{"compound": "Sr2Cu5Zn5", "space_group": "Pmmm", "method": "r2SCAN", "energy above the ground-state hull [meV atom⁻¹]": 24, "cohesive energy (E_coh) [eV atom⁻¹]": 2.70, "N(E_F) [per eV per atom]": 0.42, "Sommerfeld parameter γ from the bare DOS at E_F [mJ/(mol K²)]": 11.8, "ρ [g/cm^3]": 6.70}
{"compound": "ordered BaZnSn0.5Ge0.5", "space_group": "P-6m2", "method": "r2SCAN", "energy above the ground-state hull [meV atom⁻¹]": 14, "cohesive energy (E_coh) [eV atom⁻¹]": 2.96, "N(E_F) [per eV per atom]": 0.20, "Sommerfeld parameter γ from the bare DOS at E_F [mJ/(mol K²)]": 1.38, "ρ [g/cm^3]": 5.56, "formation energy with SOC [eV atom⁻¹]": -0.603}
{"compound": "Pt7InBi2P2", "space_group": "I4/mmm", "method": "r2SCAN", "energy above the ground-state hull [meV atom⁻¹]": 0.0, "cohesive energy (E_coh) [eV atom⁻¹]": 4.96, "N(E_F) [per eV per atom]": 0.25, "Sommerfeld parameter γ from the bare DOS at E_F [mJ/(mol K²)]": 7.1, "ρ [g/cm^3]": 14.16, "formation energy with SOC [eV atom⁻¹]": -0.441}
{"compound": "TiAu9", "space_group": "C2/m", "method": "r2SCAN", "energy above the ground-state hull [meV atom⁻¹]": 19, "cohesive energy (E_coh) [eV atom⁻¹]": 3.68, "N(E_F) [per eV per atom]": 0.42, "Sommerfeld parameter γ from the bare DOS at E_F [mJ/(mol K²)]": 9.9, "ρ [g/cm^3]": 17.47, "formation energy with SOC [eV atom⁻¹]": -0.145}
{"compound": "AlCrAsO6", "space_group": "P-31c", "method": "r2SCAN+U", "energy above the ground-state hull [meV atom⁻¹]": 98, "N(E_F) [per eV per atom]": 0.22, "Sommerfeld parameter γ from the bare DOS at E_F [mJ/(mol K²)]": 4.68, "ρ [g/cm^3]": 5.06}
{"compound": "Cr2Ni9Zn", "space_group": "P4/mmm", "method": "r2SCAN", "energy above the ground-state hull [meV atom⁻¹]": 16, "cohesive energy (E_coh) [eV atom⁻¹]": 4.22, "N(E_F) [per eV per atom]": 1.06, "Sommerfeld parameter γ from the bare DOS at E_F [mJ/(mol K²)]": 30.0, "ρ [g/cm^3]": 8.80}
{"compound": "Ba6Ag5Ga", "space_group": "Immm", "method": "r2SCAN", "energy above the ground-state hull [meV atom⁻¹]": 49, "cohesive energy (E_coh) [eV atom⁻¹]": 2.71, "N(E_F) [per eV per atom]": 0.88, "Sommerfeld parameter γ from the bare DOS at E_F [mJ/(mol K²)]": 25.0, "ρ [g/cm^3]": 5.82}
{"compound": "Y10RhCd3", "space_group": "P63/mmc", "method": "r2SCAN", "energy above the ground-state hull [meV atom⁻¹]": 0.0, "cohesive energy (E_coh) [eV atom⁻¹]": 3.91, "N(E_F) [per eV per atom]": 0.82, "Sommerfeld parameter γ from the bare DOS at E_F [mJ/(mol K²)]": 27.0, "ρ [g/cm^3]": 5.53}
{"compound": "Ca3BiMn4O12", "space_group": "Pm", "method": "r2SCAN+U", "energy above the ground-state hull [meV atom⁻¹]": 20, "N(E_F) [per eV per atom]": 0.12, "Sommerfeld parameter γ from the bare DOS at E_F [mJ/(mol K²)]": 5.8, "ρ [g/cm^3]": 5.71, "formation energy with SOC [eV atom⁻¹]": -2.310}
{"compound": "Ca4RhAu", "space_group": "C2/c", "method": "r2SCAN", "energy above the ground-state hull [meV atom⁻¹]": 0.0, "cohesive energy (E_coh) [eV atom⁻¹]": 3.39, "N(E_F) [per eV per atom]": 0.52, "Sommerfeld parameter γ from the bare DOS at E_F [mJ/(mol K²)]": 7.26, "ρ [g/cm^3]": 4.50, "formation energy with SOC [eV atom⁻¹]": -0.523}
{"compound": "Mg4PdGa", "space_group": "C2/c", "method": "r2SCAN", "energy above the ground-state hull [meV atom⁻¹]": 63, "cohesive energy (E_coh) [eV atom⁻¹]": 2.60, "N(E_F) [per eV per atom]": 0.35, "Sommerfeld parameter γ from the bare DOS at E_F [mJ/(mol K²)]": 4.98, "ρ [g/cm^3]": 3.73}
{"compound": "Au3Ga2Bi", "space_group": "Pmmn", "method": "r2SCAN", "energy above the ground-state hull [meV atom⁻¹]": 39, "cohesive energy (E_coh) [eV atom⁻¹]": 3.15, "N(E_F) [per eV per atom]": 0.30, "Sommerfeld parameter γ from the bare DOS at E_F [mJ/(mol K²)]": 4.20, "ρ [g/cm^3]": 12.55, "formation energy with SOC [eV atom⁻¹]": -0.110}
{"compound": "HfNiIrPt", "space_group": "Pmmm", "method": "r2SCAN", "energy above the ground-state hull [meV atom⁻¹]": 5, "cohesive energy (E_coh) [eV atom⁻¹]": 6.80, "N(E_F) [per eV per atom]": 0.38, "Sommerfeld parameter γ from the bare DOS at E_F [mJ/(mol K²)]": 3.56, "ρ [g/cm^3]": 17.51, "formation energy with SOC [eV atom⁻¹]": -0.841}
{"compound": "ScZrZn", "space_group": "I4mm", "method": "r2SCAN", "energy above the ground-state hull [meV atom⁻¹]": 49, "cohesive energy (E_coh) [eV atom⁻¹]": 3.95, "N(E_F) [per eV per atom]": 1.13, "Sommerfeld parameter γ from the bare DOS at E_F [mJ/(mol K²)]": 7.95, "ρ [g/cm^3]": 5.49}
{"compound": "Yb3Pt2Ga9", "space_group": "Immm", "method": "r2SCAN", "energy above the ground-state hull [meV atom⁻¹]": 27, "cohesive energy (E_coh) [eV atom⁻¹]": 3.77, "N(E_F) [per eV per atom]": 0.50, "Sommerfeld parameter γ from the bare DOS at E_F [mJ/(mol K²)]": 16.4, "ρ [g/cm^3]": 10.19, "formation energy with SOC [eV atom⁻¹]": -0.696}
{"compound": "CuGaRhO4", "space_group": "P4122", "method": "r2SCAN", "energy above the ground-state hull [meV atom⁻¹]": 31, "cohesive energy (E_coh) [eV atom⁻¹]": 4.62, "N(E_F) [per eV per atom]": 0.10, "Sommerfeld parameter γ from the bare DOS at E_F [mJ/(mol K²)]": 1.61, "ρ [g/cm^3]": 6.75}
{"compound": "Ba6Au3O", "space_group": "Cmc21", "method": "r2SCAN", "energy above the ground-state hull [meV atom⁻¹]": 19, "cohesive energy (E_coh) [eV atom⁻¹]": 3.56, "N(E_F) [per eV per atom]": 0.80, "Sommerfeld parameter γ from the bare DOS at E_F [mJ/(mol K²)]": 18.9, "ρ [g/cm^3]": 6.01, "formation energy with SOC [eV atom⁻¹]": -1.030}
{"compound": "antiperovskite Fe3RhN", "space_group": "Pm-3m", "method": "r2SCAN", "energy above the ground-state hull [meV atom⁻¹]": 42, "cohesive energy (E_coh) [eV atom⁻¹]": 4.98, "N(E_F) [per eV per atom]": 0.61, "Sommerfeld parameter γ from the bare DOS at E_F [mJ/(mol K²)]": 7.25, "ρ [g/cm^3]": 8.36}
{"compound": "Ca2HfTaAs4", "space_group": "P2/m", "method": "r2SCAN", "energy above the ground-state hull [meV atom⁻¹]": 43, "cohesive energy (E_coh) [eV atom⁻¹]": 4.86, "N(E_F) [per eV per atom]": 0.30, "Sommerfeld parameter γ from the bare DOS at E_F [mJ/(mol K²)]": 5.68, "ρ [g/cm^3]": 7.02, "formation energy with SOC [eV atom⁻¹]": -1.116}
{"compound": "Mg4ZrNb3N8", "space_group": "R-3m", "method": "r2SCAN", "energy above the ground-state hull [meV atom⁻¹]": 84, "cohesive energy (E_coh) [eV atom⁻¹]": 5.69, "N(E_F) [per eV per atom]": 0.26, "Sommerfeld parameter γ from the bare DOS at E_F [mJ/(mol K²)]": 9.8, "ρ [g/cm^3]": 5.63}
{"compound": "Y5Zn4Al", "space_group": "P4/mmm", "method": "r2SCAN", "energy above the ground-state hull [meV atom⁻¹]": 2, "cohesive energy (E_coh) [eV atom⁻¹]": 3.41, "N(E_F) [per eV per atom]": 0.78, "Sommerfeld parameter γ from the bare DOS at E_F [mJ/(mol K²)]": 18.3, "ρ [g/cm^3]": 5.33}
{"compound": "NbPdGa", "space_group": "I4mm", "method": "r2SCAN", "energy above the ground-state hull [meV atom⁻¹]": 52, "cohesive energy (E_coh) [eV atom⁻¹]": 4.93, "N(E_F) [per eV per atom]": 0.40, "Sommerfeld parameter γ from the bare DOS at E_F [mJ/(mol K²)]": 2.82, "ρ [g/cm^3]": 9.61}
{"compound": "VMnB4", "space_group": "I-4m2", "method": "r2SCAN", "energy above the ground-state hull [meV atom⁻¹]": 72, "cohesive energy (E_coh) [eV atom⁻¹]": 5.94, "N(E_F) [per eV per atom]": 0.38, "Sommerfeld parameter γ from the bare DOS at E_F [mJ/(mol K²)]": 5.40, "ρ [g/cm^3]": 5.27}
{"compound": "V5Mn4Rh", "space_group": "P4/mmm", "method": "r2SCAN", "energy above the ground-state hull [meV atom⁻¹]": 35, "cohesive energy (E_coh) [eV atom⁻¹]": 4.41, "N(E_F) [per eV per atom]": 0.59, "Sommerfeld parameter γ from the bare DOS at E_F [mJ/(mol K²)]": 14.0, "ρ [g/cm^3]": 7.15}